Simulation summary

| formula | theory | remark | result |
|---|---|---|---|
| I4/m Ti5Te4(100) on Pmc21 AlInN2(010) [wurtzite (10-10)] | r²SCAN+rVV10 with HSE06 band edges | this method failed a lab check: a barrier's change between two metals on one substrate | E_c − E_F at the interface 0.45 eV; E_F − E_v at the interface 2.06 eV |
| a-Si0.7Lu0.3O1.85 on 4H-SiC | r²SCAN with hybrid band edges | a learned potential made the glass; this method failed a lab check: barrier for electrons | conduction band offset E_c(Si0.7Lu0.3O1.85) − E_c(4H-SiC) 1.773 eV |